Computed values

| Formula | Symmetry | Functional | Result |
|---|---|---|---|
| C18H30O24Zn3 | C2 | r²SCAN+rVV10 | elastic stiffness constant C46 11.2 GPa |
| C11H13CuNO6 | P21 | r²SCAN+rVV10 | elastic stiffness constant C44 10.5 GPa; elastic stiffness constant C55 7.9 GPa; elastic stiffness constant C66 9.7 GPa; elastic stiffness constant C15 0.5 GPa; elastic stiffness constant C25 1.3 GPa; elastic stiffness constant C35 1.3 GPa |